Computed values

| formula | symmetry | system | functional | remark | result |
|---|---|---|---|---|---|
| UWB4 | Cmmm | +1% biaxial strain in the (001) plane | PET-OMat-S (machine-learned potential) | - | energy difference ΔE with respect to the unstrained lattice 2.633 meV/atom; direction-averaged in-plane stress σ$_{ip}$ (positive for tension) 3.812 GPa |
| Rb3TlCl4 | I4/mmm | -3% biaxial strain in the (100) plane | PET-OMat-S (machine-learned potential) | - | energy difference ΔE with respect to the unstrained lattice 8.766 meV/atom; direction-averaged in-plane stress σ$_{ip}$ (positive for tension) -1.400 GPa |
| tetragonal Nb$_4$P$_5$ | I4/m | ε$_{biax}$ = -1% in the (001) plane | PET-OMat-S (machine-learned potential) | - | energy difference ΔE with respect to the unstrained lattice 2.773 meV/atom; direction-averaged in-plane stress σ$_{ip}$ (positive for tension) -2.686 GPa |
| Ge3Si | Pmma | +3% biaxial strain in the (010) plane, other dimensions held | PBEsol | - | energy difference ΔE with respect to the unstrained lattice 20.25 meV/atom; direction-averaged in-plane stress σ$_{ip}$ (positive for tension) 4.777 GPa |
| trigonal In$_2$AlN$_2$As | P3m1 | ε$_{biax}$ = +1% in the (0001) plane | r2SCAN | doubtful | energy difference ΔE with respect to the unstrained lattice 1.991 meV/atom |
| trigonal WMo$_2$S$_5$Te | P3m1 | biaxially strained by +1% in the (0001) plane, cell otherwise fixed | LDA | - | energy difference ΔE with respect to the unstrained lattice 3.138 meV/atom; direction-averaged in-plane stress σ$_{ip}$ (positive for tension) 2.724 GPa |
| rhombohedral KPdF$_6$ | R$\bar{3}$m | -1.2% [1$\bar{1}$00] uniaxial strain | MACE-MPA-0 (machine-learned potential) | - | energy difference ΔE with respect to the unstrained lattice 0.050 meV/atom; uniaxial stress σ (positive in tension) -0.072 GPa |
| monoclinic Rb$_2$Ag$_2$HfTe$_4$ | C2/m | ε$_{biax}$ = -1% in the (001) plane | PBEsol | - | energy difference ΔE with respect to the unstrained lattice 1.251 meV/atom; direction-averaged in-plane stress σ$_{ip}$ (positive for tension) -0.642 GPa |